DFT results

HSE06 hybrid DFT run on VS4I (P-1) finished: largest absolute integrated magnetization in any V atomic sphere = 1.08 μB